Computed values

compound; space group; system; method; remark; result
WPb₂O₅; C2/m, #12; free holes; HSE06+SOC; -; "highest power factor over relaxation time (300 K) 8.8 ×10¹⁰ W/(m K² s); highest power factor over relaxation time (600 K) 14 ×10¹⁰ W/(m K² s); highest power factor over relaxation time (900 K) 16 ×10¹⁰ W/(m K² s)"
Bi₄Ni₄ZrHf₂; I4̄2m, #121; CB electrons; HSE06+SOC; -; "highest power factor over relaxation time (300 K) 10 ×10¹⁰ W/(m K² s); highest power factor over relaxation time (600 K) 35 ×10¹⁰ W/(m K² s); highest power factor over relaxation time (900 K) 64 ×10¹⁰ W/(m K² s)"
InAg₂BS₄; I4̄, #82; free holes; r2SCAN+SOC; -; highest power factor over relaxation time (with a coefficient of at least 100 microvolt per K, 300 K) 16 ×10¹⁰ W/(m K² s)
GeTe2; I-42d; holes; HSE06+SOC; -; "highest power factor over relaxation time (300 K) 5.9 ×10¹⁰ W/(m K² s); highest power factor over relaxation time (600 K) 20 ×10¹⁰ W/(m K² s); highest power factor over relaxation time (900 K) 36 ×10¹⁰ W/(m K² s)"
Be₂TeSe; P4̄m2, #115; CB electrons; r2SCAN+SOC; -; "highest power factor over relaxation time (300 K) 4.9 ×10¹⁰ W/(m K² s); highest power factor over relaxation time (600 K) 18 ×10¹⁰ W/(m K² s); highest power factor over relaxation time (900 K) 38 ×10¹⁰ W/(m K² s)"
SrCa(CO3)2; Pmc21; holes; HSE06+SOC; -; "highest power factor over relaxation time (300 K) 14 ×10¹⁰ W/(m K² s); highest power factor over relaxation time (600 K) 22 ×10¹⁰ W/(m K² s); highest power factor over relaxation time (900 K) 24 ×10¹⁰ W/(m K² s)"
Ba₃BO₃As; P6₃/mmc, #194; free holes; HSE06+SOC; -; "highest power factor over relaxation time (300 K) 25 ×10¹⁰ W/(m K² s); highest power factor over relaxation time (600 K) 40 ×10¹⁰ W/(m K² s)"
SnAuMgLi; F4̄3m, #216; CB electrons; r2SCAN+SOC; The undoped crystal's own electrons and holes change the coefficient by 10 μV/K or more up to 10²¹ per cm³ at 300 K, up to 10²¹ at 600 K and up to 10²¹ at 900 K, and the second set's often at heavier doping and lower temperature too. Those values hang on the overlap, and on giving electrons and holes the same relaxation time. r2SCAN can close a real gap. HSE06 gives these bands no gap; "highest power factor over relaxation time (300 K) 0.059 ×10¹⁰ W/(m K² s); highest power factor over relaxation time (600 K) 0.94 ×10¹⁰ W/(m K² s); highest power factor over relaxation time (900 K) 4.2 ×10¹⁰ W/(m K² s)"
Cd₂TeSe; I4̄2d, #122; CB electrons; r2SCAN+SOC; -; "highest power factor over relaxation time (300 K) 1.2 ×10¹⁰ W/(m K² s); highest power factor over relaxation time (600 K) 3.2 ×10¹⁰ W/(m K² s); highest power factor over relaxation time (900 K) 5.8 ×10¹⁰ W/(m K² s)"
tin niobate (SnNb₂O₆); R3, #146; CB electrons; HSE06+SOC; The electrons are so heavy that they may hop rather than move in bands, which the calculation assumes; "highest power factor over relaxation time (300 K) 4.2 ×10¹⁰ W/(m K² s); highest power factor over relaxation time (600 K) 2.8 ×10¹⁰ W/(m K² s); highest power factor over relaxation time (900 K) 3.1 ×10¹⁰ W/(m K² s)"
cesium hydroselenate (CsHSeO₄); P2₁/c, #14; CB electrons; HSE06+SOC; -; "highest power factor over relaxation time (300 K) 3.0 ×10¹⁰ W/(m K² s); highest power factor over relaxation time (600 K) 8.1 ×10¹⁰ W/(m K² s); highest power factor over relaxation time (900 K) 14 ×10¹⁰ W/(m K² s)"
chalcopyrite cadmium tin diphosphide; I4̄2d, #122; CB electrons; r2SCAN+SOC; -; "highest power factor over relaxation time (300 K) 1.1 ×10¹⁰ W/(m K² s); highest power factor over relaxation time (600 K) 4.0 ×10¹⁰ W/(m K² s); highest power factor over relaxation time (900 K) 15 ×10¹⁰ W/(m K² s)"
SnBa₂; Pnma, #62; CB electrons; r2SCAN+SOC; The undoped crystal's own electrons and holes change the coefficient by 10 μV/K or more up to 10¹⁹ per cm³ at 600 K and up to 10¹⁹ at 900 K, and the second set's often at heavier doping and lower temperature too. Those values hang on the gap, and on giving electrons and holes the same relaxation time. r2SCAN usually makes a gap too narrow. HSE06 gives these bands a gap of 0.38 eV; "highest power factor over relaxation time (with a coefficient of at least 100 microvolt per K, 300 K) 2.3 ×10¹⁰ W/(m K² s); highest power factor over relaxation time (with a coefficient of at least 100 microvolt per K, 600 K) 7.0 ×10¹⁰ W/(m K² s)"
MgSnN2; Pna21; holes; r2SCAN+SOC; -; highest power factor over relaxation time (with a coefficient of at least 100 microvolt per K, 300 K) 9.2 ×10¹⁰ W/(m K² s)
CuYCaTe₂Se; Cmcm, #63; CB electrons; r2SCAN+SOC; The undoped crystal's own electrons and holes change the coefficient by 10 μV/K or more up to 10¹⁸ per cm³ at 900 K, and the second set's often at heavier doping and lower temperature too. Those values hang on the gap, and on giving electrons and holes the same relaxation time. r2SCAN usually makes a gap too narrow. HSE06 gives these bands a gap of 1.01 eV; "highest power factor over relaxation time (300 K) 3.9 ×10¹⁰ W/(m K² s); highest power factor over relaxation time (600 K) 11 ×10¹⁰ W/(m K² s); highest power factor over relaxation time (900 K) 20 ×10¹⁰ W/(m K² s)"
β-dipotassium ditelluride; -; free holes; HSE06+SOC; -; highest power factor over relaxation time (300 K) 2.8 ×10¹⁰ W/(m K² s)
CdMgS₂; R3m, #160; CB electrons; HSE06+SOC; -; "highest power factor over relaxation time (300 K) 1.9 ×10¹⁰ W/(m K² s); highest power factor over relaxation time (600 K) 5.3 ×10¹⁰ W/(m K² s); highest power factor over relaxation time (900 K) 9.4 ×10¹⁰ W/(m K² s)"
Au3GeP7; P21/m; holes; r2SCAN+SOC; The undoped crystal's own electrons and holes change the coefficient by 10 μV/K or more up to 10²⁰ per cm³ at 300 K, up to 10²¹ at 600 K and up to 10²¹ at 900 K, and the second set's often at heavier doping and lower temperature too. Those values hang on the overlap, and on giving electrons and holes the same relaxation time. r2SCAN can close a real gap. HSE06 gives these bands no gap; "highest power factor over relaxation time (300 K) 2.7 ×10¹⁰ W/(m K² s); highest power factor over relaxation time (600 K) 8.2 ×10¹⁰ W/(m K² s); highest power factor over relaxation time (900 K) 12 ×10¹⁰ W/(m K² s)"
Pt₂BaS₃; P4₁2₁2, #92; free holes; HSE06+SOC; -; "highest power factor over relaxation time (300 K) 7.2 ×10¹⁰ W/(m K² s); highest power factor over relaxation time (600 K) 21 ×10¹⁰ W/(m K² s); highest power factor over relaxation time (900 K) 32 ×10¹⁰ W/(m K² s)"
monoclinic rubidium tantalate; -; free holes; HSE06+SOC; The holes are so heavy that they may hop rather than move in bands, which the calculation assumes; "highest power factor over relaxation time (300 K) 4.3 ×10¹⁰ W/(m K² s); highest power factor over relaxation time (600 K) 4.5 ×10¹⁰ W/(m K² s); highest power factor over relaxation time (900 K) 5.8 ×10¹⁰ W/(m K² s)"
SnSr₂SeS₃; Ama2, #40; CB electrons; HSE06+SOC; -; "highest power factor over relaxation time (300 K) 2.4 ×10¹⁰ W/(m K² s); highest power factor over relaxation time (600 K) 6.1 ×10¹⁰ W/(m K² s); highest power factor over relaxation time (900 K) 8.9 ×10¹⁰ W/(m K² s)"
Ba₂Sb₂O₂Se₃; C2/m, #12; free holes; HSE06+SOC; -; highest power factor over relaxation time (with a coefficient of at least 100 microvolt per K, 300 K) 9.9 ×10¹⁰ W/(m K² s)
Rb3BAs2; C2/c; electrons; HSE06+SOC; -; highest power factor over relaxation time (with a coefficient of at least 100 microvolt per K, 300 K) 3.9 ×10¹⁰ W/(m K² s)
MgBiTeO₆; P3̄1c, #163; free holes; r2SCAN+SOC; The undoped crystal's own electrons and holes change the coefficient by 10 μV/K or more up to 10²¹ per cm³ at 300 K, up to 10²¹ at 600 K and up to 10²¹ at 900 K, and the second set's often at heavier doping and lower temperature too. Those values hang on the overlap, and on giving electrons and holes the same relaxation time. r2SCAN can close a real gap. HSE06 gives these bands no gap; "highest power factor over relaxation time (300 K) 7.0 ×10¹⁰ W/(m K² s); highest power factor over relaxation time (600 K) 3.2 ×10¹⁰ W/(m K² s); highest power factor over relaxation time (900 K) 1.7 ×10¹⁰ W/(m K² s)"
Cs2NaBiCl6; Fm-3m; holes; HSE06+SOC; -; "highest power factor over relaxation time (300 K) 19 ×10¹⁰ W/(m K² s); highest power factor over relaxation time (600 K) 24 ×10¹⁰ W/(m K² s); highest power factor over relaxation time (900 K) 25 ×10¹⁰ W/(m K² s)"
BeGeP2; I-42d; electrons; r2SCAN+SOC; The undoped crystal's own electrons and holes change the coefficient by 10 μV/K or more up to 10¹⁸ per cm³ at 900 K, and the second set's often at heavier doping and lower temperature too. Those values hang on the gap, and on giving electrons and holes the same relaxation time. r2SCAN usually makes a gap too narrow. HSE06 gives these bands a gap of 1.58 eV; "highest power factor over relaxation time (with a coefficient of at least 100 microvolt per K, 300 K) 5.2 ×10¹⁰ W/(m K² s); highest power factor over relaxation time (with a coefficient of at least 100 microvolt per K, 600 K) 22 ×10¹⁰ W/(m K² s)"
SrAs; P-62m; electrons; r2SCAN+SOC; The undoped crystal's own electrons and holes change the coefficient by 10 μV/K or more up to 10¹⁹ per cm³ at 600 K and up to 10¹⁹ at 900 K, and the second set's often at heavier doping and lower temperature too. Those values hang on the gap, and on giving electrons and holes the same relaxation time. r2SCAN usually makes a gap too narrow. HSE06 gives these bands a gap of 0.55 eV; "highest power factor over relaxation time (300 K) 11 ×10¹⁰ W/(m K² s); highest power factor over relaxation time (600 K) 37 ×10¹⁰ W/(m K² s); highest power factor over relaxation time (900 K) 70 ×10¹⁰ W/(m K² s)"
ScLiCs₂Cl₆; R3̄m, #166; free holes; HSE06+SOC; -; "highest power factor over relaxation time (300 K) 9.5 ×10¹⁰ W/(m K² s); highest power factor over relaxation time (600 K) 18 ×10¹⁰ W/(m K² s); highest power factor over relaxation time (900 K) 22 ×10¹⁰ W/(m K² s)"
MgZn2O3; Immm; electrons; r2SCAN+SOC; -; "highest power factor over relaxation time (300 K) 2.1 ×10¹⁰ W/(m K² s); highest power factor over relaxation time (600 K) 5.9 ×10¹⁰ W/(m K² s); highest power factor over relaxation time (900 K) 11 ×10¹⁰ W/(m K² s)"
MgCa₃O₄; Pmmm, #47; CB electrons; r2SCAN+SOC; -; "highest power factor over relaxation time (with a coefficient of at least 100 microvolt per K, 300 K) 6.4 ×10¹⁰ W/(m K² s); highest power factor over relaxation time (with a coefficient of at least 100 microvolt per K, 600 K) 24 ×10¹⁰ W/(m K² s)"
TiMgN₂; Pnma, #62; free holes; r2SCAN+SOC; The undoped crystal's own electrons and holes change the coefficient by 10 μV/K or more up to 10¹⁸ per cm³ at 900 K, and the second set's often at heavier doping and lower temperature too. Those values hang on the gap, and on giving electrons and holes the same relaxation time. r2SCAN usually makes a gap too narrow. HSE06 gives these bands a gap of 1.65 eV; "highest power factor over relaxation time (300 K) 3.4 ×10¹⁰ W/(m K² s); highest power factor over relaxation time (600 K) 9.5 ×10¹⁰ W/(m K² s); highest power factor over relaxation time (900 K) 17 ×10¹⁰ W/(m K² s)"
Ag₂KPS₄; I4̄2m, #121; CB electrons; HSE06+SOC; -; "highest power factor over relaxation time (300 K) 2.1 ×10¹⁰ W/(m K² s); highest power factor over relaxation time (600 K) 6.0 ×10¹⁰ W/(m K² s); highest power factor over relaxation time (900 K) 16 ×10¹⁰ W/(m K² s)"